formula & space group & theory & electronic contribution to the dielectric constant from r2SCAN \\
\hline
monoclinic AgGeP$_3$Si & Cc & r²SCAN & 15.09 \\